{"formula": "Yb2Fe3Si5", "sg": "P4/mnc", "xc": "DFT (r2SCAN)", "minimum iron–silicon bond distance d_min [Å]": 2.31, "minimum ytterbium–silicon bond distance d_min [Å]": 2.77}
{"formula": "Ti4AlO2S", "sg": "P-6m2", "xc": "HSE12s", "lowest zone-center optical phonon frequency (negative if imaginary) [cm^-1]": 125.3}